First-principles data

We ran r²SCAN with spin–orbit coupling on holes in La2CuSbS5 (Ima2) and found that its Seebeck coefficient at 900 K (doping 1e+18 per cm³) is 796 μV/K, its Seebeck coefficient at 900 K (doping 1e+19 per cm³) is 599 μV/K, its Seebeck coefficient at 900 K (doping 1e+20 per cm³) is 400 μV/K and its Seebeck coefficient at 900 K (doping 1e+21 per cm³) is 201 μV/K.
When SrPbSiO4 (P212121) is calculated with DFT (r2SCAN) (remark: signs depend on the cell's orientation), the ions' part of the Pockels coefficient (r63) is 1.81 pm/V, the ions' part of the Pockels coefficient (r41) is 1.16 pm/V and the ions' part of the Pockels coefficient (r52) is -0.41 pm/V.
When the PbS(100) [Fm3̄m]/C(111) [Fd3̄m] interface is calculated with r²SCAN+rVV10, the shortest distance across is 1.85 Å.
We ran hybrid DFT (HSE06) on Si on Hf's site next to interstitial H in HfO2 (Pca21) and found that its net spin moment (charge +1) is 0 μB and its net spin moment (charge -1) is 0 μB.
When Pnma NiSi(111) on P-4m2 CdZnTe2(100) [zincblende (110)] is calculated with r²SCAN+rVV10, the shortest distance across is 2.44 Å and the interface dipole is 0.09 eV.
We ran r²SCAN+rVV10 on AuIn₂Se (Cmc2₁) and found that its unscreened plasma energy of free electrons is 3.50 eV, its least unscreened plasma energy over polarisations is 1.01 eV, its lowest plasmon is 12.75 eV, its sunlight absorbed by an opaque piece is 48 %, its daylight through a 10 nm film is 23 % and its width of hyperbolic range is 0.76 eV.
We ran DFT (r2SCAN) on NiRhPtZn (I-4m2) and found that its sizes of spin moments (with spin-orbit coupling, Ni) is 1.06 μB, its sizes of spin moments (with spin-orbit coupling, Rh) is 0.55 μB, its sizes of spin moments (with spin-orbit coupling, Pt) is 0.22 μB and its net spin moment (with spin-orbit coupling) is 1.71 μB per formula unit.
We ran SG4 on RbYTe2 (P-3m1) and found that its elastic constant C13 is 16.57 GPa, its elastic constant C33 is 57.91 GPa, its elastic constant C44 is 16.60 GPa, its Poisson's ratio (Hill average) is 0.264, its longitudinal speed of sound in a polycrystal is 3.214 km/s and its transverse speed of sound in a polycrystal is 1.821 km/s.
We ran HSE06 with spin–orbit coupling on electrons as charge carriers in AsO₄Zr (Cm) and found that its Seebeck coefficient at 600 K (doping 1e+18 per cm³) is -704 μV/K, its Seebeck coefficient at 600 K (doping 1e+19 per cm³) is -506 μV/K, its Seebeck coefficient at 600 K (doping 1e+20 per cm³) is -311 μV/K and its Seebeck coefficient at 600 K (doping 1e+21 per cm³) is -130 μV/K.
We ran r²SCAN+rVV10 on Ag₂RbS₄Ta (Ama2) and found that its energy of formation is -0.87 eV per atom.
When C₁₁H₁₂N₄ (C2/c) is calculated with r²SCAN+rVV10, the mean Bader charge (C) is 0.39 e, the mean Bader charge (H) is 0.08 e and the mean Bader charge (N) is -1.32 e.
We ran r²SCAN+rVV10 on C3H10Cl2N2O4 (P-1) and found that its elastic constant (C44) is 5.9 GPa, its elastic constant (C55) is 9.5 GPa, its elastic constant (C66) is 14.1 GPa, its elastic constant (C14) is -0.1 GPa, its elastic constant (C15) is -3.4 GPa and its elastic constant (C16) is 0.5 GPa.